Calculated properties

Mg2GeI6 (space group P-31m); r2SCAN+rVV10 (remark: without LO-TO splitting); highest optical phonon frequency at Γ: 238 1/cm
Sr2AgAu4Zn3 (space group P-4m2); r2SCAN; main component Vzz of the EFG tensor at Sr: 0.95 ×10²¹ V/m²; Sr-site field-gradient asymmetry parameter: 0.69; magnitude of CQ(Sr): 7.02 MHz; highest ν_NQR(Sr): 1.12 MHz; main component Vzz of the EFG tensor at Ag: 3.40 ×10²¹ V/m²; Ag-site field-gradient asymmetry parameter: 0.00
C6H2Cl3NO2 (space group P-1); r2SCAN+SOC; VB spin splitting: 0.00 meV; valence-band spin-splitting coefficient α: 0.00 eV Å; spin-orbit-induced spin splitting in the conduction band: 0.00 meV; spin-splitting parameter α of the conduction band: 0.00 eV Å
RbKTlCl3 (space group P21/m); r2SCAN+rVV10 shifted to the HSE06 gap; long-wavelength index of refraction: 1.74; high-frequency dielectric constant: 3.03; refractive index at 589 nm: 1.78; optical birefringence (λ → ∞): 0.034; Δn at 589 nm: 0.033; Abbe number: 25
La2Rh4AuGe3 (space group P-4m2); r2SCAN; electronic density of states N(EF) with SO coupling: 0.50 per eV per atom
chalcopyrite copper thiogallate; SCAN; calculated minimum direct band gap: 1.19 eV [measured: band gap 2.43 eV (chalcopyrite, 300 K)]
NaGeVS3 (space group P21/m); r2SCAN+rVV10; net spin moment: 0.3 Bohr magnetons per atom
ZnGa2SeS3 (space group Cm); PET-OMat-S+D3(BJ) (machine-learned potential); formation energy per atom: -0.8 eV per atom
iron dichloride, atomically thin sheet, bilayer, parallel stacking, Cl above subsurface Cl; rev-vdW-DF2; net spin moment: 1.3 Bohr magnetons per atom
Au3Ag4 (space group Immm); r2SCAN; maximum first-shell bond length around silver: 2.915 Å
IrIBr6 (space group C2/m); r2SCAN+rVV10; formation energy per atom: -0.1 eV per atom
La3GaO (space group Pm-3m); r2SCAN+rVV10; main component Vzz of the EFG tensor at La: -13.3 ×10²¹ V/m²; La-site field-gradient asymmetry parameter: 0.00; magnitude of CQ(La): 66.0 MHz; highest ν_NQR(La): 14.1 MHz; main component Vzz of the EFG tensor at Ga: 0.00 ×10²¹ V/m²; main component Vzz of the EFG tensor at O: 0.00 ×10²¹ V/m²
sodium hydroselenide (space group P21/m); HSE06; effective mass of electrons: 0.28 mₑ
antimony (0001)/monolayer zirconium trisulfide; r2SCAN+rVV10; ideal work of separation (unrelaxed): 0.304 J m⁻²; equilibrium interlayer distance deq: 3.201 Å; contact work function: 4.321 eV; vacuum level (VL) shift due to the added sheet: 0.458 eV
ZnMn2O6 (space group P-31m); r2SCAN+U; d ln M/d ln V: 0.68; inverse volume compressibility: 156 GPa
C3H3O2Br (space group Cmc21); r2SCAN+rVV10; minimum hydrogen–oxygen bond distance d_min: 1.01 Å; minimum carbon–hydrogen bond distance d_min: 1.09 Å; minimum carbon–oxygen bond distance d_min: 1.24 Å; distance between nearest carbon atoms: 1.36 Å; minimum carbon–bromine bond distance d_min: 1.88 Å
LiVPtZn (space group F-43m); PBEsol (remark: without LO-TO splitting); highest optical phonon frequency at Γ: 435 1/cm
Rb3SmY2Se6 (space group C2/m); r2SCAN+rVV10; minimum yttrium–selenium bond distance d_min: 2.89 Å; minimum samarium–selenium bond distance d_min: 2.93 Å; minimum rubidium–selenium bond distance d_min: 3.39 Å
Y2Ti2O5S2 (space group I4/mmm); HSE06+SOC; relaxation-time-normalized electrical conductivity of the undoped crystal parallel to the a axis at 900 K: 9.3e-05 ×10¹⁸ per Ω m s
ordered Hg0.125Zn0.875S (space group P3m1); r2SCAN (remark: doubtful); lattice thermal conductivity parallel to c (300 K): 1.829 W/mK
CoNiSi4 (space group P4/mmm), (001) surface, ending in half a plane of Ni over 2 Si; r2SCAN; isotropic part of the surface stress tensor (positive for tension): 0.9 N/m
BeSO4·4H2O (space group I-4c2); r2SCAN+rVV10; E(VB) − E(VB−1): 0.00 eV
SrAgAlF6 (space group P-31c), holes; r2SCAN+SOC (remark: The holes are so heavy that they may hop rather than move in bands, which the calculation assumes); Seebeck coefficient at 300 K and a carrier concentration of 1e+18 cm⁻³: 838 uV/K; Seebeck coefficient at 300 K and a carrier concentration of 1e+19 cm⁻³: 640 uV/K; Seebeck coefficient at 300 K and a carrier concentration of 1e+20 cm⁻³: 442 uV/K; Seebeck coefficient at 300 K and a carrier concentration of 1e+21 cm⁻³: 242 uV/K
4H-carborundum (space group P63mc), Ta_i defect; HSE06; (+/0) thermodynamic transition level above the valence band edge: 2.38 eV; (+/0) thermodynamic transition level below the conduction band edge: 0.76 eV; (0/-) thermodynamic transition level above the valence band edge: 2.73 eV; (0/-) thermodynamic transition level below the conduction band edge: 0.41 eV
Nb2MnIn (space group P4/mmm); LDA; DOS within ~0.2 eV of EF: 0.768 states/eV per atom; avg. Fermi velocity vF: 3.331 10⁵ m/s
Y3FeO6 (space group Cmc21), at 300 kelvin; r2SCAN+U; median mean free path of heat carriers: 50 nm; median velocity of the phonons responsible for heat conduction: 3.3 km s⁻¹; median relaxation time of heat-carrying phonons: 11 ps
P21/m ZrTe3(10-1) on I-42d CuAlSe2(110); r2SCAN+rVV10; shortest interatomic distance across the interface: 2.56 Å; interfacial dipole energy: -0.49 eV
La2CoRu3 (space group R-3m); r2SCAN; net magnetization: 0.089 T; Fermi-level spin polarization: -34 %
InSiS3 (space group P-31m), atomically thin sheet, 2L; MS1; surface electron affinity (EA): 4.2 eV
Ti3AuH3(100) slab (space group Pm-3n), half a plane of TiH termination above Ti2AuH2; r2SCAN; electron work function: 3.8 eV
Sr2PdZn3Ga4 (space group P-4m2); r2SCAN; CIELAB lightness: 84; a*: 3; b*: 12; colour coordinate C* (CIELAB): 12
CaNiRuGa2 (space group I-4m2); r2SCAN; minimum nickel–gallium bond distance d_min: 2.40 Å; minimum ruthenium–gallium bond distance d_min: 2.40 Å; minimum calcium–gallium bond distance d_min: 3.23 Å